formula	space group	theory	Fermi-level density of states [per eV per atom]
Sn3Bi3Sb	P-1	r²SCAN+rVV10	0.48
AgAu3Zn5	P63/mcm, #193	DFT (r2SCAN)	0.18